Simulation summary

1. RhPt2Ag intermetallic (No. 123): r²SCAN avg. Im ε_inter for λ from 800 to 2500 nm 62
2. Y3Sc2Al3 intermetallic (No. 71): r²SCAN avg. Im ε_inter for λ from 800 to 2500 nm 25
3. Y2Ni3AgSn4 intermetallic (No. 115): r²SCAN avg. Im ε_inter for λ from 800 to 2500 nm 26
4. zirconium iron boride Zr2Fe5B4 (No. 69): r²SCAN avg. Im ε_inter for λ from 800 to 2500 nm 34
5. ZrVRu intermetallic (No. 74): r²SCAN avg. Im ε_inter for λ from 800 to 2500 nm 45
6. Sr2Ag6Zn intermetallic (No. 164): r²SCAN avg. Im ε_inter for λ from 800 to 2500 nm 48
7. Ti2WSi6 (C222): r²SCAN avg. Im ε_inter for λ from 800 to 2500 nm 23
8. calcium copper arsenide Ca2Cu2As3 (No. 63): r²SCAN avg. Im ε_inter for λ from 800 to 2500 nm 13
9. strontium cobalt germanide SrCo4Ge6 (No. 121): r²SCAN avg. Im ε_inter for λ from 800 to 2500 nm 12
10. BaZnGa3 (I-4m2): r²SCAN avg. Im ε_inter for λ from 800 to 2500 nm 24
11. platinum vanadium selenide PtVSe5 (No. 63): r²SCAN+rVV10 avg. Im ε_inter for λ from 800 to 2500 nm 21
12. Sc4CuZnAl2 (R-3m): r²SCAN avg. Im ε_inter for λ from 800 to 2500 nm 18
13. AgAu4Al intermetallic (No. 65): r²SCAN avg. Im ε_inter for λ from 800 to 2500 nm 36
14. Ti5Fe4Pt intermetallic (No. 123): r²SCAN avg. Im ε_inter for λ from 800 to 2500 nm 35
15. Zr2TiAl3 intermetallic (No. 194): r²SCAN avg. Im ε_inter for λ from 800 to 2500 nm 39
16. YAg2In intermetallic (No. 194): r²SCAN avg. Im ε_inter for λ from 800 to 2500 nm 25
17. Co4Rh3 intermetallic (No. 139): r²SCAN avg. Im ε_inter for λ from 800 to 2500 nm 53
18. Zr2In3 intermetallic (No. 43): r²SCAN avg. Im ε_inter for λ from 800 to 2500 nm 28
19. WPd2Pt intermetallic (No. 99): r²SCAN avg. Im ε_inter for λ from 800 to 2500 nm 43
20. Y2Rh2Pd intermetallic (No. 127): r²SCAN avg. Im ε_inter for λ from 800 to 2500 nm 32
21. lanthanum iridium zinc antimonide La2Ir4ZnSb3 (No. 115): r²SCAN avg. Im ε_inter for λ from 800 to 2500 nm 26
22. Ti2Mn2Fe2GeSi (No. 115): r²SCAN avg. Im ε_inter for λ from 800 to 2500 nm 27
23. zinc antimonide ZnSb (No. 44): r²SCAN+rVV10 avg. Im ε_inter for λ from 800 to 2500 nm 8.4
24. Sc4AuC2Bi (No. 187): r²SCAN avg. Im ε_inter for λ from 800 to 2500 nm 23